Simulation summary

Q: What does rev-vdW-DF2 give for Hf2Te3 (space group P-4m2)?
A: The cell volume is 129.6 Å³ and the number of formula units Z is 1.

Task: estimate the HSE12 result for ordered Sn$_{0.6}$Si$_{0.1}$Ge$_{0.3}$ (space group Imm2, No. 44).
Answer: unit-cell volume (20 atoms) 587.9 Å³ and volume per atom 29.40 Å³

Q: What does HSE06+D3 give for SbSBr (space group C2/m)?
A: The unit cell volume is 305.8 Å³, the number of atoms in the cell is 12 and the volume per atom is 25.48 Å³.

Q: What does r2SCAN+U give for Na2 O6 Tc1 W1 (space group C2/m, No. 12)?
A: The volume of the unit cell is 225.6 Å³, the number of formula units Z is 2 and the volume per atom is 11.28 Å³.

Q: What does r²SCAN give for Cd2 Pb3 S6 Sn1 (space group P$\bar{3}$m1, No. 164)?
A: The unit cell volume is 578.0 Å³ and the number of atoms in the cell is 24.

Q: What does rVV10 give for NiAgC4N4 (space group Cmcm)?
A: The cell volume V (40 atoms) is 661.8 Å³.

Task: estimate the PET-OMat-S+D3(BJ) (machine-learned potential) result for Ca1 F4 Zn1 (space group I4$_1$/amd, No. 141).
Answer: conventional cell volume (24 atoms) 291.8 Å³ and volume per atom 12.16 Å³

Q: What does LDA give for Zr2RuVN4 (space group P3m1)?
A: The volume of the unit cell (8 atoms) is 82.58 Å³.

Task: estimate the PBE result for I1 Lu1 S1 (space group Pmmn, No. 59).
Answer: unit cell volume (6 atoms) 221.9 Å³ and volume per atom 36.98 Å³

Task: estimate the rev-vdW-DF2 result for CaBe2N2 (space group I4/mcm).
Answer: cell volume 208.8 Å³, number of formula units Z 4 and volume per atom 10.44 Å³

Q: What does SevenNet-0+D3(BJ) (machine-learned potential) give for Cd1 O4 Zn3 (space group Cm, No. 8)?
A: The cell volume is 211.1 Å³ and the number of formula units Z is 2.

Task: estimate the SevenNet-0 (machine-learned potential) result for KLiTa2O6 (space group R3).
Answer: unit-cell volume (hexagonal axes, 30 atoms) 383.1 Å³

Q: What does r2SCAN+U give for CaLaTi2O6 (space group P2)?
A: The conventional cell volume is 238.2 Å³ and the number of atoms in the cell is 20.

Q: What does r²SCAN give for P7 Re3 (space group Im$\bar{3}$m, No. 229)?
A: The cell volume V is 584.8 Å³ and the number of atoms in the cell is 40.

Task: estimate the r2SCAN+SOC result for B4 Hf1 Sc1 (space group Immm, No. 71).
Answer: unit cell volume (Z = 2) 119.1 Å³ and volume per atom 9.929 Å³

Q: What does r2SCAN-L give for Ti3GeC2 (space group P63/mmc)?
A: The unit-cell volume (Z = 2) is 147.4 Å³ and the volume per atom is 12.28 Å³.